Simulation summary

SiTiY [P4/nmm] was studied in PBEsol, where its total magnetic moment per formula unit equals 0.00 μB.

F7OSbSe [Cm] was studied in r2SCAN, where its magnetic moment equals 0.00 μB/formula unit.

Within r2SCAN, MoO6Pb2Ti [Fm-3m] (remark: doubtful; another spin order may be lower) is found to have a net magnetic moment per formula unit of 1.99 μB.

Within PBEsol, OsSi2 [C2/m] is found to have a total spin moment of 0.00 μB per formula unit.

Within PBE, F13Mo3Sn2 [P-1] is found to have a net magnetic moment of 0.00 μB per formula unit.

Within r2SCAN, O3Zn4Zr9 [P63/mmc] is found to have a magnetic moment per formula unit of 1.59 μB.

AlB4GaMn4 [C2/m] was studied in WC (remark: another spin order may be lower), where its net moment equals 1.58 μB/formula unit.

Within PBEsol, CoNiSn2 [Pmma] is found to have a net magnetic moment of 0.42 μB/formula unit.

Within r2SCAN, D019 Fe3Ga is found to have a magnetic moment of 7.38 μB per formula unit.

MnPdRhZn [F-43m] was studied in r2SCAN, where its magnetic moment per formula unit equals 0.00 μB.

Within HSE06+D3, AlCdSbTe [R3m] is found to have a magnetic moment of 0.00 μB per formula unit.

BaF4Mn [Cmc21] was studied in PBEsol (remark: not the ground state), where its net magnetic moment per formula unit equals 5.00 μB.

Within r²SCAN+U, SrMnWO6 [Pmmm] is found to have a net moment of 0.00 μB/formula unit.

Within HSE06, CrMn2Co [Fm-3m] (remark: doubtful: the cells may be in different spin or electronic states, so their differences needn't come from the stated change) is found to have a total spin moment of 5.0 μB/formula unit.

NdAsO4 [I41/a] was studied in r2SCAN (remark: 4f moments left out), where its magnetic moment equals 0.00 μB/formula unit.

Within r2SCAN, RbKNb2O6 [P4mm] is found to have a magnetic moment of 0.00 μB/formula unit.

Within r²SCANh, NaO5TaTh [P4/nmm] is found to have a magnetic moment of 0.00 μB per formula unit.

AuIn3As2Te2 [P-4m2] was studied in r²SCAN+rVV10, where its total magnetic moment equals 0.00 μB/formula unit.

Within r2SCAN, LaNiP2V [I-4m2] is found to have a magnetic moment of 1.98 μB/formula unit.

Rh2SbScTeTi [P-4m2] was studied in r2SCAN, where its total magnetic moment equals 0.00 μB per formula unit.

Within r2SCAN, Mo2TaV [Fm-3m] is found to have a net moment of 0.00 μB/formula unit.

AlB12Mg2Ti3 [P6/mmm] was studied in r2SCAN, where its net moment equals 0.00 μB per formula unit.

Cl2F2GeSn [Pc] was studied in r²SCAN+rVV10, where its net moment equals 0.00 μB/formula unit.

Br2NNb [P4bm] was studied in r²SCAN+rVV10, where its magnetic moment per formula unit equals 0.00 μB.

MgTaO [Cm] was studied in r2SCAN, where its net magnetic moment equals 0.00 μB/formula unit.

Within r²SCAN+rVV10, Cl3I3La2 [Cm] is found to have a magnetic moment of 0.00 μB/formula unit.

Ge3N4 [Cmcm] was studied in r2SCAN, where its magnetic moment equals 0.00 μB/formula unit.

Within rVV10, Br10Hf3I2Ti [Cm] (remark: another spin order may be lower) is found to have a net magnetic moment per formula unit of 1.00 μB.

Within PBEsol, NiTiTl [P-62m] is found to have a total spin moment per formula unit of 0.39 μB.

Co3Pt5 [Pmm2] was studied in WC (remark: another spin order may be lower), where its magnetic moment equals 7.21 μB/formula unit.

Within r2SCAN, CuFe2Ge [P4/mmm] (remark: the magnetic order is undecided) is found to have a net magnetic moment of 5.18 μB/formula unit.

Within PBEsol+SOC, Cs2FeF5 [P4/mmm] is found to have a net magnetic moment of 0.00 μB per formula unit.